{"compound": "ZnAu3GaSe4", "space_group": "P2", "method": "r2SCAN+rVV10", "net moment [μB/formula unit]": 0.00}
{"compound": "MgAl2SiO6", "space_group": "P-1, #2", "method": "r2SCAN meta-GGA", "magnetic moment [μB per formula unit]": 0.00}
{"compound": "VMn4CdO8", "space_group": "C2", "method": "PBE+U", "total spin moment [μB/formula unit]": 0.00}
{"compound": "TiTa3B4", "space_group": "Pmm2, #25", "method": "r2SCAN+rVV10", "total magnetic moment per formula unit [μB]": 0.00}